Simulation summary

We ran DFT-r2SCAN on YbBe2Si2 (space group P4/nmm) and found that its 400–700 nm absorption cross section per volume of a sphere in water in the small-particle limit is 13 μm²/μm³ and its 700–1350 nm absorption cross section per volume of a sphere in water in the small-particle limit is 5.1 μm²/μm³. When Ag3Ga (space group Imm2) is calculated with DFT-r2SCAN, the 400–700 nm absorption cross section per volume of a sphere in water in the small-particle limit is 15 μm²/μm³ and the 700–1350 nm absorption cross section per volume of a sphere in water in the small-particle limit is 2.7 μm²/μm³. We ran DFT-r2SCAN on Y4Cu2AuSb8 (space group I-42m) and found that its 400–700 nm absorption cross section per volume of a sphere in water in the small-particle limit is 14 μm²/μm³ and its 700–1350 nm absorption cross section per volume of a sphere in water in the small-particle limit is 7.0 μm²/μm³. We ran DFT-r2SCAN on Ta2NbIr (space group P42/mmc) and found that its 400–700 nm absorption cross section per volume of a sphere in water in the small-particle limit is 9.0 μm²/μm³ and its 700–1350 nm absorption cross section per volume of a sphere in water in the small-particle limit is 3.2 μm²/μm³. When Sc3Ir2Pd (space group P4/mmm) is calculated with DFT-r2SCAN, the 400–700 nm absorption cross section per volume of a sphere in water in the small-particle limit is 23 μm²/μm³ and the 700–1350 nm absorption cross section per volume of a sphere in water in the small-particle limit is 4.8 μm²/μm³. We ran DFT-r2SCAN on Ca2Rh4AgSb3 (space group P-4m2) and found that its 400–700 nm absorption cross section per volume of a sphere in water in the small-particle limit is 23 μm²/μm³ and its 700–1350 nm absorption cross section per volume of a sphere in water in the small-particle limit is 6.2 μm²/μm³. When Sr2Ag2Sn (space group C2/c) is calculated with DFT-r2SCAN, the 400–700 nm absorption cross section per volume of a sphere in water in the small-particle limit is 25 μm²/μm³ and the 700–1350 nm absorption cross section per volume of a sphere in water in the small-particle limit is 5.2 μm²/μm³. We ran DFT-r2SCAN on Sc2Ni3Ge (space group R-3m) and found that its 400–700 nm absorption cross section per volume of a sphere in water in the small-particle limit is 19 μm²/μm³ and its 700–1350 nm absorption cross section per volume of a sphere in water in the small-particle limit is 4.8 μm²/μm³. We ran DFT-r2SCAN on Ca3Ga2Si3 (space group Cmcm) and found that its 400–700 nm absorption cross section per volume of a sphere in water in the small-particle limit is 13 μm²/μm³ and its 700–1350 nm absorption cross section per volume of a sphere in water in the small-particle limit is 8.4 μm²/μm³. We ran DFT-r2SCAN on Sc3NbO (space group Pm-3m) and found that its 400–700 nm absorption cross section per volume of a sphere in water in the small-particle limit is 18 μm²/μm³ and its 700–1350 nm absorption cross section per volume of a sphere in water in the small-particle limit is 6.4 μm²/μm³. When Cs3Sn4Cl12 (space group Im-3m) is calculated with r²SCAN+rVV10, the 400–700 nm absorption cross section per volume of a sphere in water in the small-particle limit is 4.3 μm²/μm³ and the 700–1350 nm absorption cross section per volume of a sphere in water in the small-particle limit is 2.6 μm²/μm³. When Y4Sb3Te (space group Pm-3m) is calculated with r²SCAN+rVV10, the 400–700 nm absorption cross section per volume of a sphere in water in the small-particle limit is 11 μm²/μm³ and the 700–1350 nm absorption cross section per volume of a sphere in water in the small-particle limit is 7.0 μm²/μm³. When CuAlOSe (space group P4/nmm) is calculated with DFT-r2SCAN, the 400–700 nm absorption cross section per volume of a sphere in water in the small-particle limit is 14 μm²/μm³ and the 700–1350 nm absorption cross section per volume of a sphere in water in the small-particle limit is 3.8 μm²/μm³. We ran DFT-r2SCAN on CaLaPt4 (space group F-43m) and found that its 400–700 nm absorption cross section per volume of a sphere in water in the small-particle limit is 16 μm²/μm³ and its 700–1350 nm absorption cross section per volume of a sphere in water in the small-particle limit is 4.7 μm²/μm³. We ran DFT-r2SCAN on Y2PtGa (space group P4/mmm) and found that its 400–700 nm absorption cross section per volume of a sphere in water in the small-particle limit is 18 μm²/μm³ and its 700–1350 nm absorption cross section per volume of a sphere in water in the small-particle limit is 7.8 μm²/μm³. We ran DFT-r2SCAN on RbZn3F9 (space group P6/mmm) and found that its 400–700 nm absorption cross section per volume of a sphere in water in the small-particle limit is 16 μm²/μm³ and its 700–1350 nm absorption cross section per volume of a sphere in water in the small-particle limit is 48 μm²/μm³.